Calculated properties

formula, symmetry, method, average volume per atom [Å³ per atom]
Cu-In compound Cu₃In₂, P3̄m1, DFT (r2SCAN), 16.6